{"compound": "MgSnGe2O6", "space_group": "R3", "method": "r²SCAN+rVV10", "mean electron effective mass [m_e]": 0.34}
{"compound": "C₂H₅N₃O₃", "space_group": "Cc", "method": "vdW-DF3-opt1", "mean electron effective mass [m_e]": 2.21}
{"compound": "Ga3Te3I", "space_group": "Pnma", "method": "r²SCAN+rVV10", "mean electron effective mass [m_e]": 0.28}
{"compound": "Na₄HgP₂", "space_group": "R3̄m", "system": "-0.75% [0001] uniaxial strain", "method": "PBEsol+D3(BJ)", "remark": "doubtful", "mean electron effective mass [m_e]": 0.22}
{"compound": "KNa₂Sb", "space_group": "Fm3̄m", "method": "r²SCAN+rVV10", "mean electron effective mass [m_e]": 0.15}
{"compound": "Ba₄MgTe₅", "space_group": "R3̄m", "method": "PBEsol", "mean electron effective mass [m_e]": 0.36}
{"compound": "C₁₀H₁₈I₂O₄Sn", "space_group": "C2/c", "method": "r²SCAN+rVV10", "mean electron effective mass [m_e]": 13.00}
{"compound": "RbNaY₂F₈", "space_group": "Pmmm", "method": "r²SCAN", "mean electron effective mass [m_e]": 0.66}
{"compound": "AlGaP₂Te₄Se₄", "space_group": "P1", "method": "LDA", "remark": "doubtful: it relaxed to a cell whose proportions differ from the given one's by over 8%", "mean electron effective mass [m_e]": 0.58}
{"compound": "Rb₂InBiBr₆", "space_group": "Fm3̄m", "method": "MGGAC", "mean electron effective mass [m_e]": 0.20}
{"compound": "Cm₂O₂S", "space_group": "P3̄m1", "method": "r²SCAN", "mean electron effective mass [m_e]": 1.10}
{"compound": "HgV₂O₂F₈", "space_group": "P1̄", "method": "r²SCAN+rVV10", "mean electron effective mass [m_e]": 5.00}
{"compound": "CrTaO4", "space_group": "P2/c", "method": "r²SCAN+U", "mean electron effective mass [m_e]": 1.80}
{"compound": "Rb₂Pt(CN)₄", "space_group": "Imma", "method": "r²SCAN", "mean electron effective mass [m_e]": 0.71}
{"compound": "C₆H₅ClN₂O₂", "space_group": "P1̄", "method": "r²SCAN+rVV10", "mean electron effective mass [m_e]": 6.60}
{"compound": "Gd₅As₂O₁₀F", "space_group": "P1", "method": "r²SCAN", "mean electron effective mass [m_e]": 4.70}
{"compound": "Rb₃Ba₂NpTe₆", "space_group": "C2/m", "method": "r²SCAN+rVV10", "mean electron effective mass [m_e]": 1.80}
{"compound": "MgZn3S3Te", "space_group": "P3m1", "system": "+2.25% shear strain between [0001] and [1-100]", "method": "LDA", "mean electron effective mass [m_e]": 0.15}
{"compound": "wolframite-type MgMoO₄", "method": "r²SCAN+D3(BJ)", "mean electron effective mass [m_e]": 1.81}
{"compound": "ScGeNO₂", "space_group": "Imma", "method": "PBEsol", "mean electron effective mass [m_e]": 0.93}
{"compound": "BaCa3Se4", "space_group": "P63/mmc", "method": "r²SCAN+rVV10", "mean electron effective mass [m_e]": 0.55}
{"compound": "KTcBr6Cl", "space_group": "P1", "method": "r²SCAN+rVV10", "mean electron effective mass [m_e]": 13.00}
{"compound": "Ca₂TeSe", "space_group": "R3̄m", "method": "r²SCAN+rVV10", "mean electron effective mass [m_e]": 0.38}
{"compound": "Dy₂SiAt₂", "space_group": "R3̄m", "method": "r²SCAN+rVV10", "mean electron effective mass [m_e]": 0.31}
{"compound": "NaBaP", "space_group": "F4̄3m", "method": "WC", "mean electron effective mass [m_e]": 0.23}
{"compound": "Ca₆ZrS₈", "space_group": "Fm3̄m", "method": "r²SCAN", "mean electron effective mass [m_e]": 0.82}
{"compound": "Sn3GeS4", "space_group": "Pm", "method": "rev-vdW-DF2", "mean electron effective mass [m_e]": 0.29}
{"compound": "K3RhO4", "space_group": "P-1", "method": "r²SCAN", "mean electron effective mass [m_e]": 6.10}
{"compound": "NiC₄N₂H₈O₄", "space_group": "C2/m", "system": "two-dimensional structure, 1-layer", "method": "rVV10", "remark": "doubtful", "mean electron effective mass [m_e]": 1.40}
{"compound": "Mn3Ga2O8", "space_group": "C2/m", "method": "r²SCAN+U", "mean electron effective mass [m_e]": 4.10}
{"compound": "ZrGeO₄", "space_group": "I4₁/amd", "method": "r²SCAN+rVV10", "mean electron effective mass [m_e]": 0.64}
{"compound": "C₈H₁₇N₃O₄S₂", "space_group": "P2₁", "method": "r²SCAN+rVV10", "mean electron effective mass [m_e]": 8.60}